diamond (C), Ir_C center
functional: HSE06
emission bandwidth at room temperature for hole capture by a center of charge 0: 0.41 eV

Mg2SeTe (P3m1, #156), Vac_Se center
functional: r2SCAN+rVV10 with HSE06 band edges
300 K emission peak width (FWHM) for capture of a CBM electron by the +1 charge state: 0.51 eV